Computed values

Q: What does DFT (r2SCAN) give for Y₂CoSn₆ (Cmmm)?
A: The Y-4d N(E_F) per eV per Y atom is 0.48, the Co-3d N(E_F) per eV per Co atom is 0.71, the Sn-5s N(E_F) per eV per Sn atom is 0.036 and the Sn-5p N(E_F) per eV per Sn atom is 0.25.

Task: estimate the r2SCAN+rVV10 result for RbCdP (P6₃/mmc).
Answer: formation energy -0.45 eV atom⁻¹

Q: What does DFT (r2SCAN) give for Sr₂ScS₃ (P-3m1)?
A: The electric field gradient (EFG) V_zz at strontium nuclei is -2.13 ×10²¹ V/m², the asymmetry parameter η of the Sr EFG tensor is 0.00, the Sr quadrupolar coupling constant C_Q (absolute value) is 15.7 MHz, the highest nuclear quadrupole resonance frequency of strontium is 2.62 MHz, the electric field gradient (EFG) V_zz at scandium nuclei is 0.27 ×10²¹ V/m² and the asymmetry parameter η of the Sc EFG tensor is 0.00.

Q: What does r2SCAN+U give for KCuAsO₄ (I-4)?
A: The site-averaged Cu spin moment (incl. induced contributions) is 1 Bohr magnetons.

Task: estimate the DFT (r2SCAN) result for Ag₂GeTeO₆ (R3).
Answer: F_vib including zero-point energy at 50 K 64 meV atom⁻¹, F_vib including zero-point energy at 100 K 61 meV atom⁻¹, F_vib including zero-point energy at 200 K 48 meV atom⁻¹, F_vib including zero-point energy at 298 K 28 meV atom⁻¹, F_vib including zero-point energy at 600 K -69 meV atom⁻¹ and F_vib including zero-point energy at 1000 K -254 meV atom⁻¹

Q: What does DFT (r2SCAN) give for TmRhGe (Pnma)?
A: The optical reflectivity R at 450 nm is 43 %, the optical reflectivity R at 550 nm is 46 %, the optical reflectivity R at 633 nm is 42 % and the optical reflectivity R at 650 nm is 42 %.

Task: estimate the DFT (r2SCAN) result for ordered Cd₀.₇₅Hg₀.₂₅S (R3m).
Answer: lowest zone-centre optic mode frequency (negative when imaginary) 23.37 cm⁻¹ and κ_L perpendicular to c at 300 K 2.997 W/(m K)

Task: estimate the HSE06 + SOC result for electrons in Ba2CaMoO6 (Fm-3m).
Answer: Seebeck coefficient at 300 K and a carrier concentration of 1e+18 cm⁻³ -594 μV K⁻¹, Seebeck coefficient at 300 K and a carrier concentration of 1e+19 cm⁻³ -397 μV K⁻¹, Seebeck coefficient at 300 K and a carrier concentration of 1e+20 cm⁻³ -207 μV K⁻¹ and Seebeck coefficient at 300 K and a carrier concentration of 1e+21 cm⁻³ -67 μV K⁻¹

Task: estimate the hybrid DFT (HSE06) result for the (110) surface of NaMoSbO5 (P21/c) (ending in Na over O, from the bulk band edges).
Answer: VBM depth below vacuum 6.72 eV

Task: estimate the hybrid DFT (HSE06) result for a Zn self-interstitial in Mg₅ZnO₆ (C2/m) (remark: further charges may be stable).
Answer: (2+/+) double donor level above the valence band 3.86 eV, (2+/+) double donor level below the conduction band 1.64 eV, (+/0) donor level above the valence band 4.52 eV and (+/0) donor level below the conduction band 0.98 eV

Task: estimate the r2SCAN+U and HSE06 result for CoTi(PO4)2 (P-1).
Answer: frequency of the most intense IR-active phonon 989 cm⁻¹, band strength A of the most intense IR absorption 2376 km/mol, sum of infrared (IR) band intensities 12308 km/mol and max. polar LO freq. 1300 cm⁻¹

Q: What does r2SCAN with HSE06 band edges give for substitutional S on the Se site in RhSbSe (P2₁3) (under the most favorable growth conditions for the defect)?
A: The ΔH_f (E_F = E_VBM + E_g/2) is 0.12 eV.

Q: What does r2SCAN+D3(BJ) give for ordered In₀.₅Ga₀.₅AlO₃ (R-3)?
A: The formation energy is -2.53 eV atom⁻¹.

Task: estimate the a dielectric-dependent hybrid + SOC result for the PbHf₀.₂₅Sn₀.₇₅O₃/KNbO₃ interface, coherently strained to (001)-oriented PbHf₀.₂₅Sn₀.₇₅O₃ (remark: this method failed a lab check: barrier for electrons).
Answer: conduction band step from PbHf₀.₂₅Sn₀.₇₅O₃ to KNbO₃ -1.286 eV

Task: estimate the DFT (r2SCAN) result for Ti2Cu2AuZn2 (R-3m).
Answer: ⟨q_Bader⟩(Ti) 1.20 e, ⟨q_Bader⟩(Cu) -0.58 e, ⟨q_Bader⟩(Au) -1.21 e and ⟨q_Bader⟩(Zn) -0.02 e

Task: estimate the r2SCAN+rVV10 with HSE06 band edges result for cubic Ge (110)/orthorhombic SrH₂ (100).
Answer: valence band step from SrH₂ to Ge 1.55 eV and conduction band step from SrH₂ to Ge -1.98 eV

Q: What does hybrid DFT (HSE06) give for Ca₂Nb₃O₈ (C2/m)?
A: The calculated E_gap is 1.10 eV.

Q: What does OFR2 give for Pt₃Tl₇ (Im-3m) (remark: doubtful: it includes the strain energy of another functional's geometry)?
A: The formation energy is -0.11 eV atom⁻¹.

Q: What does DFT (r2SCAN) give for the (010) surface of Ti3VC4 (Cmmm) (ending in Ti2C2 over TiVC2)?
A: The workfunction is 4.16 eV.

Q: What does r2SCAN+rVV10 give for CsPbCdCl5 (C2/c)?
A: The Cs 5p orbital occupancy per atom is 6.0, the cesium 5p band centre (filled states only, valence band top at zero) is -6.59 eV, the Pb 6s orbital occupancy per atom is 2.0, the lead 6s band centre (filled states only, valence band top at zero) is -5.94 eV, the Pb 6p orbital occupancy per atom is 1.2 and the Cd 4d orbital occupancy per atom is 10.

Task: estimate the hybrid DFT (HSE06) result for a vacant Ga site in GaGeO₃ (P-31m).
Answer: (2-/3-) triple acceptor level above the valence band 2.00 eV and (2-/3-) triple acceptor level below the conduction band 1.93 eV

Q: What does r2SCAN+rVV10 give for C7H7Br2N (P21/c)?
A: The electron mass 7° off the [101] direction is 0.82 m_e, the electron mass 8° off the [10−1] direction is 3.0 m_e and the electron effective mass along the b axis is 3.3 m_e.

Task: estimate the DFT (r2SCAN) result for Ag₇ScF₁₂ (R-3).
Answer: shortest Sc–F bond length 2.02 Å and shortest Ag–F bond length 2.23 Å

Q: What does DFT (r2SCAN) give for Nb on Zr's site next to a vacancy of Zr in monoclinic ZrO2 (P21/c) (remark: the host may rearrange around Nb_Zr–v_Zr(+1); the host may rearrange around v_Zr(0); v_Zr can rearrange into a lower defect)?
A: The complex binding energy (Nb_Zr• + Va_Zr× ⇌ (Nb_Zr-Va_Zr)•, energy released on pairing) is 0.22 eV.

Task: estimate the PBEsol+SOC result for RbNaLi2Se2 (P4mm) (remark: doubtful).
Answer: hole eff. mass (directional harmonic avg.) 0.870 m_e

Q: What does MACE-MPA-0+D3(BJ) (machine-learned potential) give for MgZn₅S₄Se₂ (P3m1)?
A: The V/N is 21.1 Å³/atom.

Task: estimate the r2SCAN with HSE06 band edges result for Si on N's site in Ba2CaC6O6N6 (R-3).
Answer: N_unpaired (q = +3) 0.00, N_unpaired (q = +2) 1, N_unpaired (q = +1) 0.00, N_unpaired (q = 0) 1 and N_unpaired (q = -1) 0.00

Task: estimate the r2SCAN+U result for Na₃Yb₂CrO₆ (C2/m).
Answer: formation energy -2.64 eV atom⁻¹

Q: What does hybrid DFT (HSE06) give for ordered Cs₀.₂₅Li₀.₇₅Ta₀.₇₅Nb₀.₂₅S₃ (R-3)?
A: The calculated E_gap is 0.54 eV.

Task: estimate the PBEsol+DMFT result for a (10-10)-oriented film of Mn₂AlO₆ (approximately 8 Å thick, indexed in the ordered unit cell, with Zn on the outermost Mn sites).
Answer: maximum dynamically screened moment of a d shell in the paramagnetic state 1.988 Bohr magnetons, largest unscreened (instantaneous) d-shell local moment 2.542 Bohr magnetons and QP mass enhancement 3.349

Q: What does DFT (r2SCAN) give for Cs2RbTlF4 (P2/m)?
A: The r2SCAN gap without SOC is 4.49 eV.

Q: What does r2SCAN+rVV10 with HSE06 band edges give for In vacancy in AgMg2InTe4 (I-42m)?
A: The (0/-) acceptor level above the valence band is 0.92 eV, the (0/-) acceptor level below the conduction band is 1.14 eV, the (2-/3-) triple acceptor level above the valence band is 1.73 eV and the (2-/3-) triple acceptor level below the conduction band is 0.33 eV.